| compound | space group | theory | unit-cell volume [Å³] | number of formula units Z |
|---|---|---|---|---|
| tetragonal TiIr₂Zn | P4/mmm, tetragonal | WC | 55.85 | 1 |